Simulation summary

At the DFT (r2SCAN) level, Th3Si2 [P4/mbm] shows a density of 9.71 g/cm³, an energy above competing phases of -53 meV/atom, a cohesive energy of 6.11 eV/atom and a states at Fermi level of 0.81 per eV per atom. Measurements on it find a density of 9.8 g/cm³ (X-ray).

At the r²SCAN+rVV10 level, BaLa4NiSe4 [R-3m] shows a density of 6.08 g/cm³ and a cohesive energy of 5.32 eV/atom.